Calculated properties

Cu2LiSbI6 in P4/m was studied in PBE+D3(BJ), where its unit cell volume equals 348.3 Å³, its number of atoms in the cell equals 10 and its volume per atom equals 34.83 Å³. HfSi2O6 in C222 was studied in DFT (PBE), where its unit cell volume (18 atoms) equals 310.8 Å³. Cd3ZnSe4 in Amm2 was studied in Stillinger-Weber (force field), where its unit cell volume equals 461.8 Å³ and its number of formula units Z equals 2. Zn2CuRu in I4/mmm was studied in r2SCAN meta-GGA, where its unit cell volume (Z = 4) equals 206.2 Å³. PtNiLa2Si2 in Pc was studied in SCAN+rVV10, where its unit cell volume (12 atoms) equals 250.6 Å³. Within r2SCAN meta-GGA, Pt2YK in P4/mmm is found to have a unit cell volume of 94.76 Å³ and a number of formula units Z of 1. TiHfPb2O6 in R3 was studied in r2SCAN meta-GGA, where its unit cell volume (hexagonal axes) equals 505.5 Å³ and its number of atoms in the cell equals 30. Within PET-OMat-S (machine-learned potential), fluorite-type In2Pt is found to have a unit cell volume (Z = 4) of 270.5 Å³. Pb2CdS3 in Immm was studied in DFT (PBEsol), where its unit cell volume equals 284.5 Å³ and its number of formula units Z equals 2. Within DFT (PBEsol), Co2LaSiN in Cmcm is found to have a unit cell volume of 270.5 Å³ and a number of atoms in the cell of 20. Within revPBE, AlGaSb2 in R3m is found to have a unit cell volume (hexagonal axes) of 367.5 Å³ and a number of formula units Z of 3. Zn4AgInY6 in I4/mmm was studied in r2SCAN+SOC, where its unit cell volume equals 565.0 Å³ and its number of formula units Z equals 2. ZrGeO4 in Cmmm was studied in DFT (PBE), where its unit cell volume (Z = 2) equals 137.0 Å³ and its volume per atom equals 11.42 Å³. ZnHg2MgS4 in R3m was studied in r2SCAN meta-GGA, where its unit cell volume (hexagonal axes) equals 563.0 Å³ and its number of formula units Z equals 3. PtPdMnO6 in P312 was studied in r2SCAN+rVV10, where its unit cell volume equals 99.57 Å³ and its number of atoms in the cell equals 9. Within GFN1-xTB (tight binding), Al6NP2As3 in P3m1 is found to have a unit cell volume (12 atoms) of 240.1 Å³ and a volume per atom of 20.01 Å³.